DFT results

Compound & Space group & Case & Functional & Remark & Result \\
\hline
CaMnSe2 & P-3m1 & - & r2SCAN & - & calculated band gap 1.8 eV \\
BaCuCmSe3 & Cmcm & - & HSE06 & - & calculated least direct gap 2.09 eV; calculated band gap with spin-orbit coupling 1.73 eV \\
MgCd$_{3}$ZnTe$_{5}$ & R3m & - & PBEsol & - & lowest optical phonon at the zone centre (negative if imaginary) 21.29 cm⁻¹ \\
Sr$_{2}$Au$_{3}$Ga$_{4}$Al & P$\bar{4}$m2 & - & r2SCAN & - & Poisson ratio 0.34; density 8.43 g/cm³; hydrostatic bulk modulus 75.3 GPa; longitudinal sound speed 3.62 km/s \\
HgMnGa$_{4}$Se$_{8}$ & C2 & - & r2SCAN+rVV10 & - & electrons per atom (filled shells, Hg 5d) 9.9; band centre from the valence band top (filled shells, Hg 5d) -6.35 eV; electrons per atom (filled shells, Mn 3d) 5.3; band centre from the valence band top (filled shells, Mn 3d) -2.55 eV; electrons per atom (filled shells, Ga 4s) 1.0; band centre from the valence band top (filled shells, Ga 4s) -7.07 eV \\
PdCuAu & Cmcm & - & r2SCAN & - & resistivity times mean free path along worst axis 12.7 ×10⁻¹⁶ Ω m² \\
Ba$_{3}$AuSi$_{2}$ & P2$_{1}$/c & - & r2SCAN & - & formation energy -0.5 eV per atom \\
Cs$_{2}$HfF$_{6}$ (cesium hexafluorohafnate) & P$\bar{3}$m1 & - & BEEF-vdW & - & formation energy -3.6 eV per atom \\
Ca$_{2}$SnTe$_{3}$(10$\bar{1}$0) surface & P$\bar{3}$m1 & 11.6 Å thick film & HISS & - & calculated band gap 1.4 eV \\
NaFe$_{3}$V$_{3}$O$_{12}$ & P1 & - & r2SCAN+U & - & elastic constant (C44) 32.8 GPa; elastic constant (C55) 33.8 GPa; elastic constant (C66) 39.1 GPa; elastic constant (C14) -4.9 GPa; elastic constant (C15) -5.2 GPa; elastic constant (C16) 2.3 GPa \\
NiSc$_{2}$O$_{4}$ & R$\bar{3}$m & - & r2SCAN+U & the magnetic order is undecided & largest atomic moment 1.71 μB; magnetisation 0.31 T; lead of parallel spins over the best other order 0.0 meV per magnetic atom \\
RbAcCuO$_{3}$ & C2/m & - & r2SCAN+U & - & electrons per atom (filled shells, Rb 4p) 5.9; band centre from the valence band top (filled shells, Rb 4p) -10.45 eV; electrons per atom (filled shells, Cu 3d) 9.3; band centre from the valence band top (filled shells, Cu 3d) -3.81 eV; electrons per atom (filled shells, Ac 6d) 1.2; band centre from the valence band top (filled shells, Ac 6d) -2.58 eV \\
BaCaMg$_{2}$In$_{2}$ & P$\bar{3}$m1 & - & r2SCAN & - & field gradient Vzz (Ba) -4.05 ×10²¹ V/m²; field gradient's asymmetry (Ba) 0.00; quadrupole coupling size (Ba) 23.1 MHz; highest NQR line (Ba) 11.6 MHz; field gradient Vzz (Ca) 0.43 ×10²¹ V/m²; field gradient's asymmetry (Ca) 0.00 \\
Zr$_{10}$Ga$_{6}$N(10$\bar{1}$1) surface & P$\bar{3}$1m & terminated by Ga (out of ZrGa), with Zr, Zr (out of ZrGa) and ZrGa beneath & r2SCAN & - & outer atoms move out from slab middle (Ga) -0.77 Å \\
Ca$_{2}$GaAlO$_{5}$ & Ima2 & - & r2SCAN & - & quadrupole coupling size (Ga) 36.2 MHz; highest NQR line (Ga) 18.2 MHz; field gradient Vzz (Al) 3.03 ×10²¹ V/m²; field gradient's asymmetry (Al) 0.13; quadrupole coupling size (Al) 10.7 MHz; highest NQR line (Al) 3.21 MHz \\
Al$_{2}$HfN$_{2}$ & R$\bar{3}$m & - & rVV10 & - & lowest optical phonon at the zone centre (negative if imaginary) 169.4 cm⁻¹ \\
Sc7Te & Cmcm & - & r2SCAN & - & elastic constant (C44) 38.5 GPa; elastic constant (C55) 51.6 GPa; elastic constant (C66) 38.5 GPa \\
CaLaPdPt & F$\bar{4}$3m & - & r2SCAN & - & states at Fermi level with spin-orbit coupling 0.53 per eV per atom \\
HfAgAu$_{6}$ & C2/m & - & r2SCAN & - & states at Fermi level with spin-orbit coupling 0.38 per eV per atom \\
Ca2Pt2Pd2P3 & I-4m2 & - & PET-MAD-S 1.6 (machine-learned potential) & - & formation energy -1.1 eV per atom \\
SrMg$_{16}$Zn$_{15}$Te$_{32}$ & P$\bar{4}$2m & - & HSEsol & - & density 4.62 g/cm³; energy above competing phases 37 meV/atom \\
Ac$_{2}$MnScS$_{6}$ & P2$_{1}$/c & - & r2SCAN & - & quadrupole coupling size (Sc) 21.5 MHz; highest NQR line (Sc) 4.25 MHz; field gradient Vzz (Ac) 10.7 ×10²¹ V/m²; field gradient's asymmetry (Ac) 0.77 \\
LaIr$_{2}$PdAl$_{4}$ & R$\bar{3}$m & - & r2SCAN & - & mean Bader basin volume (La) 24.7 Å³; mean Bader basin volume (Ir) 31.6 Å³; mean Bader basin volume (Pd) 18.6 Å³; mean Bader basin volume (Al) 8.7 Å³ \\
ScMgNi$_{10}$ & Pmmm & - & r2SCAN & - & magnetic moment 0.4 μB per atom \\